Computed values

fcc Pd by PW91 => cell volume 61.42 Å³, number of atoms in the cell 4
LaLu3As4 [Cmmm] by DFT (PBEsol) => volume of the conventional unit cell 380.0 Å³, number of formula units Z 2, volume per atom 23.75 Å³